Calculated properties

DFT-PBEsol run on CrCsS₇Sb₂ (C2) finished: unit cell volume (Z = 2) = 647.5 Å³
DFT-r2SCAN run on SeV₃ (I-42m) finished: unit cell volume (Z = 8) = 436.2 Å³
PET-OMat-S (machine-learned potential) run on Pb₂S₃Sn (P-3m1) finished: unit cell volume = 158.0 Å³, number of atoms in the cell = 6, volume per atom = 26.34 Å³
r2SCAN+rVV10 run on As₂HgNa₂Zn (P2₁/m) finished: unit cell volume = 249.7 Å³, number of formula units Z = 2, volume per atom = 20.81 Å³
r2SCAN+rVV10 run on SrCu2Si (P63/mmc) finished: unit cell volume = 154.2 Å³, number of formula units Z = 2
r2SCAN+rVV10 run on Mo(O2)F5 (Immm) finished: unit cell volume = 241.1 Å³, number of atoms in the cell = 16
DFT-r2SCAN run on Al₂Ca₃Hf₂O₁₂Si (I4₁22) finished: unit cell volume = 1920 Å³, number of formula units Z = 8, volume per atom = 12.00 Å³
r2SCAN+rVV10 run on CeOAt (P4/nmm) finished: unit cell volume (6 atoms) = 162.2 Å³, volume per atom = 27.03 Å³
DFT-PBE run on Mn₃Sb₂Ta₃ (Pmm2) finished: unit cell volume = 133.3 Å³, number of formula units Z = 1
DFT-PBEsol run on BaCu₂Si (Pmmn) finished: unit cell volume = 163.5 Å³, number of formula units Z = 2, volume per atom = 20.44 Å³
r2SCAN+rVV10 run on NOTi₃ (R3c) finished: unit cell volume (hexagonal axes, 30 atoms) = 331.2 Å³
DFT-r2SCAN run on Ba2InO2N (Cmc21) finished: unit cell volume = 450.2 Å³, number of atoms in the cell = 24, volume per atom = 18.76 Å³